When Al5 Ir4 Ta1 (P4/mmm) is calculated with r2SCAN, the E$_{hull}$ is 31 meV per atom, the cohesive energy is 6.33 eV per atom, the D(E$_F$) is 0.17 per eV per atom, the bare Sommerfeld coefficient is 4.0 mJ/(mol K²), the crystal density is 12.83 g/cc and the DFT+SOC formation energy is -0.867 eV per atom.

We ran r2SCAN on Ge3 Pd4 Sc1 Sr2 (P$\bar{4}$m2) and found that its E$_{hull}$ is 55 meV per atom, its cohesive energy is 4.35 eV per atom, its D(E$_F$) is 0.44 per eV per atom, its bare Sommerfeld coefficient is 10.4 mJ/(mol K²) and its crystal density is 7.07 g/cc.

We ran r2SCAN on Al2 Cu1 W1 (Cmmm) and found that its E$_{hull}$ is 111 meV per atom, its cohesive energy is 4.84 eV per atom, its D(E$_F$) is 0.36 per eV per atom, its bare Sommerfeld coefficient is 3.40 mJ/(mol K²), its crystal density is 8.71 g/cc and its DFT+SOC formation energy is -0.073 eV per atom.

We ran r2SCAN on N6 Na3 Pu2 Ta1 (C2/m) and found that its E$_{hull}$ is 10 meV per atom, its cohesive energy is 4.86 eV per atom, its D(E$_F$) is 0.13 per eV per atom, its bare Sommerfeld coefficient is 3.7 mJ/(mol K²), its crystal density is 8.34 g/cc and its DFT+SOC formation energy is -1.043 eV per atom.